BaFeIrO$_6$ in P312 was studied in r²SCAN+U, where its V$_{zz}$ at the O nucleus equals 7.86 ×10²¹ V/m², its EFG asymmetry (O) equals 0.09, its modulus of the oxygen nuclear quadrupole coupling e²Qq/h equals 4.87 MHz and its highest nuclear quadrupole resonance frequency of oxygen equals 1.46 MHz.
Within BEEF-vdW, KCN in R3m is found to have a calculated E$_g$^dir of 5.688 eV.
Within r2SCAN, Co$_4$NiGa$_5$ in P4/mmm is found to have a second-order elastic constant C$_{11}$ of 254 GPa, a second-order elastic constant C$_{12}$ of 147 GPa, a second-order elastic constant C$_{13}$ of 146 GPa, a second-order elastic constant C$_{33}$ of 241 GPa, a second-order elastic constant C$_{44}$ of 116 GPa and a second-order elastic constant C$_{66}$ of 115 GPa.
Within r2SCAN, Cu$_2$ZnSiTeS$_3$ in Cm is found to have a position of the strongest Raman peak of 324 cm-1, a percent area of the most intense Raman band of 38, a Raman scattering efficiency of the most intense mode of 3000 ×10⁻⁹ per cm per sr, a Raman efficiency summed over all modes of 8000 ×10⁻⁹ per cm per sr and an average ion-clamped dielectric constant of 7.71.